| Crystal | Space group | System | Functional | Strain energy E_s [meV per atom] | Stress along the uniaxial loading direction (positive for tension) [GPa] |
|---|---|---|---|---|---|
| SnSiO4 | I-4 | -3.6% uniaxial strain along [100] | DFT (LDA) | 1.453 | -0.764 |